We ran r2SCAN on Co3NiPt4 (I4/mmm) and found that its total magnetic moment is 8.71 μB per formula unit.

When Zn4Be2As3N9 (Cmc21) is calculated with HSE06, the net magnetisation per formula unit is 0.00 μB.

We ran r²SCAN+U+rVV10 on triclinic V2Si2O8(OH)2·H2O (P-1) and found that its net magnetisation per formula unit is 0.00 μB.

When hexagonal plutonium platinum phosphide PuPtP (P6_3/mmc) is calculated with r2SCAN, the magnetic moment is 0.00 μB/formula unit.

We ran r2SCAN on Sr2InMnO5F (Pmmm) (remark: not the ground state) and found that its magnetic moment is 3.11 μB/formula unit.

We ran r²SCAN+U on monoclinic CoLiO7P2 (C2) and found that its magnetic moment is 0.00 μB/formula unit.

When EuAu2Si2 (I4/mmm) is calculated with r2SCAN, the total magnetic moment is 0.00 μB per formula unit.

We ran r2SCAN on trigonal YSGG (Y3Sc2Ga3O12) (P31m) and found that its total spin moment is 0.00 μB per formula unit.

When ZnOsF6 (P3) is calculated with PBEsol (remark: another spin order may be lower), the net magnetic moment is 2.0 μB per formula unit.

When chalcopyrite lithium gallium telluride (I-42d) is calculated with PBE0, the total spin moment is 0.00 μB per formula unit.

We ran PBEsol on cubic calcium magnesium nickel hydride CaMgNi2H6 (Fm-3m) and found that its net moment is 0.00 μB/formula unit.

We ran r2SCAN on NbMn2 (P63/mmc) and found that its total spin moment is 0.00 μB/formula unit.

We ran r²SCAN+U on rhombohedral strontium scandium tungsten oxide Sr2ScWO6 (R-3) and found that its magnetic moment per formula unit is 0.00 μB.

We ran r2SCAN on cubic scandium hafnium nitride Sc3HfN3 (I-43m) and found that its net magnetic moment is 0.00 μB per formula unit.

We ran r²SCAN+rVV10 on post-perovskite manganese sesquioxide and found that its net magnetisation per formula unit is 0.00 μB.

When tetragonal lanthanum europium iron carbide LaEu3Fe4C4 (I4mm) is calculated with HSE06 (remark: doubtful: the cell isn't fully relaxed; another spin order may be lower), the net magnetic moment is 25.71 μB per formula unit.

We ran r2SCAN on Ta14WFe (Cmmm) and found that its magnetic moment is 0.00 μB per formula unit.

When Ta2Si (Fddd) is calculated with r2SCAN, the magnetic moment is 0.00 μB per formula unit.

We ran r2SCAN on SrCd2Ge2 (I4/mmm) and found that its magnetic moment is 0.00 μB/formula unit.

We ran r²SCAN+U on Sr2CoNpO6 (P21/c) and found that its total magnetic moment per formula unit is 4.0 μB.

When trigonal yttrium bismuth indium oxide YBiIn2O6 (P3) is calculated with r²SCAN+rVV10, the magnetic moment is 0.00 μB per formula unit.

We ran r2SCAN on Li5MgPb3 (P3m1) and found that its magnetic moment is 0.00 μB per formula unit.

When LaLuSe3 (Cmcm) is calculated with r2SCAN, the net magnetic moment is 0.00 μB per formula unit.

We ran r2SCAN on Sr6Ca2Mg (P42/mnm) and found that its net magnetic moment is 0.34 μB/formula unit.